Calculated properties

Task: estimate the HSE06+D3 result for C₂₄H₂₀Si [P4̄2₁c] ((110) in-plane biaxial strain of -1%).
Answer: strain perpendicular to the (110) plane 0.227 %

Q: What does r2SCAN meta-GGA give for Mg₃Y₄Ag [P4/mmm] ((110) in-plane biaxial strain of -1.5%)?
A: The strain perpendicular to the (110) plane is 0.789 %.